Computed values

AgBiBr4 (P2/m) was studied in r2SCAN+rVV10, where its unit cell volume (6 atoms) equals 186.2 Å³ and its volume per atom equals 31.04 Å³. Within PBEsol, RhCuAl2 (P4/mmm) is found to have a unit cell volume (4 atoms) of 52.19 Å³. Co2NiSi3 (P-3m1) was studied in PBEsol, where its unit cell volume (Z = 1) equals 63.25 Å³. AuCu3-type ScIn3 (Pm-3m) was studied in PBEsol, where its unit cell volume (4 atoms) equals 88.43 Å³.